First-principles data

r²SCAN run on Y3SnS2 in Immm, 119Sn Mössbauer spectrum finished: δ(Sn) relative to CaSnO3 or SnO2 = 1.90 mm/s, electric quadrupole splitting at the tin nucleus = -0.15 mm/s, EFG V_zz (Sn) = 1.60 ×10²¹ V/m², Sn quadrupolar asymmetry parameter η_Q = 0.95
r²SCAN run on tetragonal BaPr2FeS5 in I4/mcm finished: Fe–S nearest-neighbor distance = 2.26 angstrom, Pr–S nearest-neighbor distance = 2.82 angstrom, Ba–S nearest-neighbor distance = 3.38 angstrom
r²SCAN+SOC run on tetragonal MnPd14Cu in P4/mmm finished: orbital contribution to the Cu magnetic moment with spins oriented along the c axis = 0.002 μB, Cu orbital moment for magnetization along the a axis = 0.005 μB
r²SCAN with HSE06 band edges run on ZnAl2Se4 in I-4, Se on Zn's site (remark: further charges may be stable) finished: (+2/+1) defect level above the top of the valence band = 0.30 eV, (+2/+1) defect level below the bottom of the conduction band = 2.99 eV, (+1/0) defect level above the top of the valence band = 0.84 eV, (+1/0) defect level below the bottom of the conduction band = 2.46 eV, (0/−2) defect level above the top of the valence band = 2.05 eV, (0/−2) defect level below the bottom of the conduction band = 1.25 eV
r²SCAN run on Ag2Zn3F8 in C2/m finished: number of 4d electrons per silver atom in filled states = 9.9, occupied Ag 4d band centre relative to the VBM = -0.83 eV, number of 3d electrons per zinc atom in filled states = 10, occupied Zn 3d band centre relative to the VBM = -4.24 eV, number of 2p electrons per fluorine atom in filled states = 5.8, occupied F 2p band centre relative to the VBM = -3.94 eV
HSEsol run on mu-W6Fe7 finished: computed bandgap = 0.00 eV
r²SCAN run on cubic PtBe5 in F-43m finished: static ε_r = 31.3
strained cells' levels (r²SCAN, without spin-orbit coupling) run on tetragonal ordered Mg0.5Hg0.5S in P-4m2 finished: CBM deformation potential E_def = 3.2 eV
r²SCAN+rVV10 run on orthorhombic Rb5As2I2 in Cmce finished: E_f = -1.04 eV atom⁻¹
r²SCAN run on Er6Ni2Sn in Immm finished: number of 5p electrons per tin atom in filled states = 3.1, occupied Sn 5p band centre relative to E_F = -2.57 eV
r²SCAN run on orthorhombic Mg2Rh3Ga in Cmmm finished: compression modulus = 152 GPa
r²SCAN+rVV10 run on rhombohedral LiSc3Br8 in R-3m finished: on-site magnetic moment m_Sc = 0.44 μB